Computed values

Within isotropic Eliashberg theory in r²SCAN, In11S16 (space group R-3m) is found to have an isotropic Eliashberg T_c (r2SCAN) of 0.9 K.
LaCuSi3 (space group I4mm) was studied in isotropic Eliashberg theory in r²SCAN, where its isotropic Eliashberg T_c (r2SCAN) equals 4.4 K.